With PBE+D3(BJ), we obtain for Cu3 Li1 (space group I4/mmm) a unit cell volume (8 atoms) of 90.46 Å³. With r²SCAN, we obtain for Ba1 C2 Fe2 (space group I4/mmm) a unit cell volume (Z = 2) of 141.5 Å³ and a volume per atom of 14.15 Å³. With GGA-PBEsol, we obtain for TiW (space group Cmmm) a unit cell volume of 62.54 Å³ and a number of formula units Z of 2. Calculations on Al2 C1 Mo3 (space group P4132) with GGA-PBEsol yield a unit cell volume (Z = 4) of 317.9 Å³ and a volume per atom of 13.24 Å³. Calculations on Al5 Bi7 Ga2 (space group R3m) with GGA-PBEsol yield a unit cell volume (hexagonal axes) of 1342 Å³, a number of formula units Z of 3 and a volume per atom of 31.95 Å³. Calculations on As4 Y3 Zr1 (space group Cmmm) with rev-vdW-DF2 yield a unit cell volume of 372.5 Å³ and a number of atoms in the cell of 16. Calculations on Nb1 S8 V1 W2 (space group Pmm2) with r²SCAN+rVV10 yield a unit cell volume of 220.0 Å³ and a number of atoms in the cell of 12. Calculations on ε-tantalum mononitride (space group P-62m) with r²SCAN yield a unit cell volume of 68.15 Å³ and a number of formula units Z of 3. Calculations on HgZnCr2O8 (space group C2/m) with r²SCAN yield a unit cell volume of 321.8 Å³ and a number of formula units Z of 2. With r²SCAN, we obtain for CdAg5In2 (space group I4/mmm) a unit cell volume of 301.5 Å³ and a number of formula units Z of 2. With HSEsol, we obtain for rock salt lanthanum monosulfide a unit cell volume of 196.3 Å³ and a number of formula units Z of 4. With GGA-PBE, we obtain for Ir1 Mg1 P2 (space group R3m) a unit cell volume (hexagonal axes, 12 atoms) of 251.7 Å³.